Simulation summary

| Formula | Symmetry | System | experiment | Theory | Remark | Formation energy [eV/atom] |
|---|---|---|---|---|---|---|
| HfIr$_2$B$_2$ | Cc | - | - | r2SCAN | - | -0.76 |
| Y$_2$Pd$_4$Pt$_2$B | I4/mmm | - | - | r2SCAN | - | -0.95 |
| LaFe$_4$Sn$_6$ | I$\bar{4}$2m | - | - | r2SCAN | - | -0.07 |
| Zn$_6$InO$_8$ | Fm$\bar{3}$m | - | - | PBEsol | - | -1.16 |
| BaCaPdGa | R3m | - | - | r2SCAN+rVV10 | - | -0.53 |
| Ba$_2$CuAs | Fm$\bar{3}$m | - | - | HSE06 | - | -0.71 |
| ordered AsSbS$_{1.5}$Te$_{1.5}$ | R$\bar{3}$m | - | - | TM | doubtful: it includes the strain energy of another functional's geometry | -0.04 |
| TlMgPuCl$_6$ | P$\bar{3}$1c | - | - | r2SCAN+rVV10 | - | -2.08 |
| KAlS$_2$ | P$\bar{4}$m2 | - | - | r2SCAN+D3(BJ) | - | -1.39 |
| Cr$_4$Ru | I4/m | - | - | r2SCAN | - | 0.08 |
| WVSiGe3 | C2 | - | - | MS0 | doubtful: it includes the strain energy of another functional's geometry | -0.03 |
| Ba6Sr4La2Cu3O6N6 | Immm | - | - | PBEsol | - | -1.56 |
| Cu$_5$Au | Cm | - | - | r2SCAN | - | 0.02 |
| Sb3Se4 | C2/m | - | - | rev-vdW-DF2 | - | -0.20 |
| PdNb$_2$Te$_4$Se$_2$ | Cm | - | - | HSE06 | doubtful: it includes the strain energy of another functional's geometry | -0.63 |
| LuInB$_2$O$_6$ | R$\bar{3}$ | - | - | r2SCAN | - | -2.83 |
| BSiAsN$_4$ | R3 | - | - | RPA@r2SCAN | - | -0.45 |
| Sc$_4$TeS$_2$ | Pnma | treated as non-magnetic | - | r2SCAN | - | -1.59 |
| Nb$_2$Ru$_5$B$_2$Sb | P4/mbm | - | - | r2SCAN | - | -0.46 |
| CuIn$_2$ | P4/mmm | - | - | AM05 | - | 0.08 |
| TaCrZn | R$\bar{3}$m | - | - | r2SCAN | - | 0.00 |
| SrCd$_2$F$_6$ | P$\bar{3}$1m | - | - | r2SCAN | - | -3.00 |
| Sr$_2$Pd$_4$Ga$_3$Si | P$\bar{4}$m2 | - | - | r2SCAN | - | -0.73 |
| SrZrBr$_6$ | C2/m | - | - | r2SCAN+rVV10 | - | -1.86 |
| Sn$_2$Ge$_5$Se$_3$Te$_4$ | Cm | - | - | r2SCAN | - | -0.12 |
| KGeTaS$_5$ | P$\bar{1}$ | - | - | r2SCAN | - | -0.99 |
| MgZr$_4$Cu | P4/mmm | - | - | r2SCAN | - | -0.06 |
| Li$_{10}$Hg$_2$S$_7$ | Fmm2 | - | - | HSEsol | - | -1.16 |
| 1T-NbS$_2$ | - | - | NbS2 (phase not stated): formation enthalpy -356 kJ/mol (298.15 K) | RPA@r2SCAN | - | -1.19 |
| SbTiO$_3$ | R3m | - | - | vdW-DF-cx | doubtful: it includes the strain energy of another functional's geometry | -2.15 |
| Mg$_2$TiSn | P4/mmm | - | - | rSCAN | - | -0.16 |
| tetragonal BaNi$_2$As$_2$ | - | - | - | r2SCAN | - | -0.75 |